r2SCAN+rVV10 predicts that a KBiS2 (11-20)/CdBr2 (0001) [4H polytype] stack has a work of separation per unit area of 0.20 J m-2, a shortest nearest-neighbour distance across the interface of 3.39 Å and an interface dipole Δ of 0.01 eV.
r2SCAN+rVV10 gives I41/amd Mo2N(001) on Fm-3m SrS(100) (remark: this method failed a lab check: work of separation) a work of separation per unit area of 1.07 J m-2.
r2SCAN+rVV10 predicts that a Hf (0001)/MnAs (10-11) stack has a work of separation per unit area of 3.37 J m-2, a shortest nearest-neighbour distance across the interface of 2.56 Å and a contact potential difference (CPD) of -0.39 eV.
r2SCAN+rVV10 gives P-6m2 WC(10-11) on I-42d MgSiAs2(110) (remark: this method failed a lab check: work of separation) a work of separation per unit area of 2.63 J m-2.
r2SCAN+rVV10 gives a Na2Se (111)/Ge (111) stack a work of separation per unit area of 0.461 J m-2, a shortest nearest-neighbour distance across the interface of 2.57 Å and an interface dipole Δ of -2.74 eV.
r2SCAN+rVV10 gives the interface between TiN (001) and ZrO2 (−111) (baddeleyite type) (remark: this method failed a lab check: a work of adhesion's change between two substrates) an interface separation energy of 1.52 J m-2, an adhesion energy W_ad (capped at twice the metal's surface energy) of 1.52 J m-2 and an equilibrium contact angle of 98 °.
r2SCAN+rVV10 gives a SrF2 (110)/XeF4 (10-2) stack a work of separation per unit area of 0.58 J m-2, a shortest nearest-neighbour distance across the interface of 2.33 Å and an interface dipole Δ of -2.49 eV.
r2SCAN+rVV10 predicts that a HfW2 (111)/La4Ti3O12 (0001) stack (remark: this method failed a lab check: work of separation) has a work of separation per unit area of 2.81 J m-2.
r2SCAN+rVV10 predicts that Fm-3m HfC(100) on P-6m2 MoP(10-10) has a work of separation per unit area of 2.93 J m-2, a shortest nearest-neighbour distance across the interface of 1.84 Å and a contact potential difference (CPD) of -1.33 eV.
r2SCAN+rVV10 gives a LiCl (100)/RuAl2 (101) stack a work of separation per unit area of 0.273 J m-2, a shortest nearest-neighbour distance across the interface of 3.12 Å and an interface dipole Δ of -0.537 eV.
r2SCAN+rVV10 predicts that a Zr3Ge (100)/FeP2 (101) stack (remark: this method failed a lab check: work of separation) has a work of separation per unit area of 4.18 J m-2.
r2SCAN+rVV10 gives a TiIr3 (110)/AlTi4N3 (0001) stack a work of separation per unit area of 5.92 J m-2, a shortest nearest-neighbour distance across the interface of 2.36 Å and a contact potential difference (CPD) of -0.112 eV.
r2SCAN+rVV10 predicts that P63/mmc La(0001) on Pm-3m NdCd(110) has a work of separation per unit area of 1.68 J m-2, a shortest nearest-neighbour distance across the interface of 3.17 Å and a contact potential difference (CPD) of -0.18 eV.
r2SCAN+rVV10 predicts that a PtAs2 (100)/SnO (001) stack has a work of separation per unit area of 0.70 J m-2, a shortest nearest-neighbour distance across the interface of 2.57 Å and an interface dipole Δ of 1.04 eV.
r2SCAN+rVV10 gives a hexagonal CdSe (0001)A/ZnTe (111)B stack a work of separation per unit area of 1.13 J m-2, a shortest nearest-neighbour distance across the interface of 2.49 Å and an interface dipole Δ of -0.73 eV.
r2SCAN+rVV10 predicts that Pm-3m VTc(100) on Pm-3m Ca3SnO(100) (remark: this method failed a lab check: work of separation) has a work of separation per unit area of 1.36 J m-2.
r2SCAN+rVV10 predicts that a Ta2Te3 (20-1)/Cu (110) stack has a work of separation per unit area of 1.19 J m-2, a shortest nearest-neighbour distance across the interface of 2.54 Å and a contact potential difference (CPD) of 0.299 eV.
r2SCAN+rVV10 gives a La2Pd2O5 (100)/OsSb2 (010) stack a work of separation per unit area of 0.82 J m-2, a shortest nearest-neighbour distance across the interface of 1.99 Å and an interface dipole Δ of -1.54 eV.
r2SCAN+rVV10 gives R-3m RbLuS2(10-14) on Cmc21 Si2N2O(110) a work of separation per unit area of 1.14 J m-2, a shortest nearest-neighbour distance across the interface of 2.17 Å and an interface dipole Δ of -1.79 eV.
r2SCAN+rVV10 predicts that P-3m1 MgAl2C2(10-11) on I4/mmm BaO2(110) has a work of separation per unit area of 0.76 J m-2, a shortest nearest-neighbour distance across the interface of 1.91 Å and an interface dipole Δ of 3.00 eV.
r2SCAN+rVV10 gives a Bi2O2Se (103)/ThO2 (110) stack a work of separation per unit area of 0.85 J m-2, a shortest nearest-neighbour distance across the interface of 2.27 Å and an interface dipole Δ of 1.26 eV.
r2SCAN+rVV10 predicts that a LaLuO3 (100)/GaAs (110) stack has a work of separation per unit area of 1.41 J m-2, a shortest nearest-neighbour distance across the interface of 1.89 Å and an interface dipole Δ of -1.16 eV.
r2SCAN+rVV10 predicts that F-43m InAs(110) on I-42d CuGaS2(110) has a work of separation per unit area of 0.526 J m-2, a shortest nearest-neighbour distance across the interface of 2.51 Å and an interface dipole Δ of -0.668 eV.
r2SCAN+rVV10 predicts that a CdF2 (111)/MgSe2 (110) stack, coincidence cell 2 has a work of separation per unit area of 0.962 J m-2, a shortest nearest-neighbour distance across the interface of 1.88 Å and an interface dipole Δ of -0.593 eV.